A neutral vacant Ti site (VTi) (site 3 of 3) in Ti4Mo3Al9 [P4/mmm] (32 atoms per supercell) was studied in DFT-HSE06, where its density of states within about 0.4 eV of the Fermi level equals 0.419 states/eV per atom.

Substitutional Y (YTa) in tantalum [Im-3m] (6.25% Y-doped) was studied in r2SCAN+SOC, where its density of states within about 0.4 eV of the Fermi level equals 1.302 states/eV per atom.